Calculated properties

* Tb2Ni2Al [Immm]: r2SCAN vibrational entropy at 50 K 24.0 J/(mol K), vibrational entropy at 100 K 71.5 J/(mol K), vibrational entropy at 200 K 142.0 J/(mol K), vibrational entropy at 298 K 188.5 J/(mol K), vibrational entropy at 600 K 273.5 J/(mol K), vibrational entropy at 1000 K 336.5 J/(mol K)
* lanthanum calcium borate (CaLa2B10O19) [C2]: r2SCAN vibrational entropy at 50 K 19 J/(mol K), vibrational entropy at 100 K 83 J/(mol K), vibrational entropy at 200 K 234 J/(mol K), vibrational entropy at 298 K 381 J/(mol K), vibrational entropy at 600 K 755 J/(mol K), vibrational entropy at 1000 K 1110 J/(mol K)
* MnP2O8 [C2/c]: r2SCAN+U vibrational entropy at 50 K 8 J/(mol K), vibrational entropy at 100 K 32 J/(mol K), vibrational entropy at 200 K 95 J/(mol K), vibrational entropy at 298 K 153 J/(mol K), vibrational entropy at 600 K 296 J/(mol K), vibrational entropy at 1000 K 422 J/(mol K)
* calcium aluminum pentahydride (CaAlH5) [P21/c]: r2SCAN vibrational entropy at 50 K 3.5 J/(mol K), vibrational entropy at 100 K 16.1 J/(mol K), vibrational entropy at 200 K 43.4 J/(mol K), vibrational entropy at 298 K 68.6 J/(mol K), vibrational entropy at 600 K 137.9 J/(mol K), vibrational entropy at 1000 K 208.6 J/(mol K)
* MoSBr [F-43m]: r2SCAN vibrational entropy at 50 K 6.9 J/(mol K), vibrational entropy at 100 K 24.9 J/(mol K), vibrational entropy at 200 K 58.2 J/(mol K), vibrational entropy at 298 K 83.4 J/(mol K), vibrational entropy at 600 K 132.0 J/(mol K), vibrational entropy at 1000 K 169.5 J/(mol K)
* TlPrMo2O8 [P4/nnc]: r2SCAN vibrational entropy at 50 K 47 J/(mol K), vibrational entropy at 100 K 113 J/(mol K), vibrational entropy at 200 K 226 J/(mol K), vibrational entropy at 298 K 311 J/(mol K), vibrational entropy at 600 K 490 J/(mol K), vibrational entropy at 1000 K 634 J/(mol K)
* Ho2CoIn8 [P4/mmm]: r2SCAN vibrational entropy at 50 K 74 J/(mol K), vibrational entropy at 100 K 200 J/(mol K), vibrational entropy at 200 K 368 J/(mol K), vibrational entropy at 298 K 474 J/(mol K), vibrational entropy at 600 K 663 J/(mol K), vibrational entropy at 1000 K 803 J/(mol K)
* Cu2GaBSe4 [I-4]: r2SCAN vibrational entropy at 50 K 28.8 J/(mol K), vibrational entropy at 100 K 87.2 J/(mol K), vibrational entropy at 200 K 184.8 J/(mol K), vibrational entropy at 298 K 253.6 J/(mol K), vibrational entropy at 600 K 384.8 J/(mol K), vibrational entropy at 1000 K 484.8 J/(mol K)